Within r²SCAN, Fe$_4$V$_3$ [I4/mmm] (remark: doubtful) is found to have a magnetic moment of 0.9 μB/atom. Within HSE, magnesium on the silicon site next to sodium in an interstitial position in α-quartz SiO$_2$ (remark: the host may rearrange around Mg_Si–Na_i(+1); the host may rearrange around Mg_Si(0)) is found to have a binding energy of the complex (positive means attraction) for ($\mathrm{Mg_{Si}}$-$\mathrm{Na_{i}}$)$^{•}$ from $\mathrm{Mg_{Si}}^{×}$ + $\mathrm{Na_{i}}^{•}$ of 1.23 eV. Ca15NiIr4O24 [P2] was studied in r2SCAN+U, where its Ni magnetic moment equals -1.66 μB. SnCdP$_{14}$ [Pnma] was studied in r²SCAN, where its calculated density equals 3.06 g/cc and its cohesive energy equals 3.31 eV atom⁻¹. Within r²SCAN, Rh$_{20}$La$_6$P$_{13}$ [P$\bar{3}$] is found to have a shortest Rh–P bond length of 2.27 Å and a shortest La–P bond length of 3.05 Å. Within r2SCAN shifted to the HSE06 gap, K$_2$Ti(O$_2$)F$_4$·H$_2$O [P2$_1$/c] is found to have a refractive index extrapolated to infinite wavelength of 1.55, an electronic contribution to the dielectric constant of 2.40, a refractive index n (λ = 589 nm) of 1.57, a Δn (long-wavelength limit) of 0.088, a birefringence Δn at 589 nm of 0.102 and an Abbe no. of 41. LuCuGe [P63mc] was studied in MS0, where its formation energy per atom equals -0.7 eV atom⁻¹. Within r2SCAN+SOC, PdIrV$_2$ [P4/mmm] is found to have a magnetocrystalline anisotropy K of 0.79 MJ/m³ and a magnetic anisotropy energy (MAE) of 0.14 meV per magnetic atom. CoGdB$_4$ [Pbam] was studied in r²SCAN, where its N_5d(E$_F$) of Gd in states/(eV·Gd atom) equals 0.063, its N_4f(E$_F$) of Gd in states/(eV·Gd atom) equals 0.009, its N_3d(E$_F$) of Co in states/(eV·Co atom) equals 0.14 and its N_2p(E$_F$) of B in states/(eV·B atom) equals 0.026. Within r2SCAN+rVV10, a Co$_2$FeAl(110)/PbBi$_2$S$_4$(001) stack (remark: this method failed a lab check: work of separation) is found to have a work of separation per unit area of 1.91 J/m2. Within GGA-PBEsol, In$_2$S [P$\bar{3}$m1] is found to have a cell volume per atom of 27 Å^3/atom. Within r2SCAN+rVV10 shifted to the HSE06 gap, AcBrClF [R3m] is found to have an ordinary refractive index at 589 nm of 1.83 and a refractive index at 589 nm for light polarized along c of 1.81.